At the WC level, Ba2OI2 (space group Cmmm) (+2% uniaxial strain along [010], other dimensions held) shows a theoretical lowest direct band-gap energy E_dir of 2.559 eV.

At the r2SCAN+U level, Li₂MnWO₆ (space group #146) shows a net magnetic moment μ of 0.00 μB per atom.

At the r2SCAN+rVV10 with independent particles and HSE06's gap level, GeSiP₂ (space group #156) shows a high-frequency dielectric constant ε∞ in the independent-particle approximation of 9.52, a spread of the absorption onset energy E_onset between polarisations of 0.05 eV, a photovoltaic efficiency limit for an absorber thickness of 500 nm of 2.9 % and an absorption coefficient at 589 nm of 0.00 per μm.

At the r2SCAN meta-GGA level, Rb₃AgSe₂ (space group #167) shows an E_form of -1.05 eV/atom.

At the r2SCAN meta-GGA level, Li₄Ta₄S₁₁ (space group #12) shows an E_form of -1.21 eV/atom.

At the DFT (PBEsol) level, a neutral S-site vacancy (site 3 of 4) in HgZn₃S₄ (space group #6) (under +2% of biaxial strain in the (010) plane ({11-20} on the underlying hexagonal axes), 32-atom cell, from the pure elements) shows an energy of formation of 3.83 eV.

At the DFT (PBEsol) level, TaCo₃ (space group #221) (on the lattice of TaIr3) shows a mean distance to the closest neighbouring atom of 2.747 Å and a mean distance d_avg of the 12 nearest atoms from the Co site of 2.747 Å.

According to r2SCAN+rVV10, SrHgTe2 (space group C2/m) has a position of the strongest infrared absorption line of 190 1/cm, an IR intensity of the strongest mode of 184 km/mol per formula unit, a volume-normalized sum of all IR mode intensities of 3.75 km/mol per Å³, a relative contribution of the strongest band to the total infrared intensity of 34 % and a frequency of the highest optical mode at q = 0 neglecting LO–TO splitting of 190 1/cm.